## BaMg3Ge2 (C2/m), (100) surface, ending in Mg over Ge, Mg and Ba
r2SCAN results
displacement of surface magnesium atoms away from the middle of the slab: 0.10 Å